Simulation summary

When Cd2TeSe (space group #115) is calculated with GGA-PBEsol, the V/N is 31 Å^3/atom.
We ran r²SCAN on ThRh6As4 (space group P-6m2) and found that its V/N is 16 Å^3/atom.